Simulation summary

crystal & space group & functional & optical absorption edge at 1 μm⁻¹ (direct transitions only) [eV] & calculated energy difference ΔE (absorption onset minus band gap) [eV] & optical absorption edge at 10 μm⁻¹ (direct transitions only) [eV] & α$_{dir}$(589 nm) [per μm] & photovoltaic efficiency limit of a 0.5 μm film from direct optical transitions [%] \\
\hline
AlTc3O12 & R3c & r2SCAN shifted to the HSE06 gap & 4.71 & 0.03 & 4.78 & 0.00 & 0.0 \\